First-principles data

Q: What does r²SCAN give for Dy5Si3B (P63/mcm)?
A: The ρλ along the worst axis is 47.2 ×10⁻¹⁶ Ω m².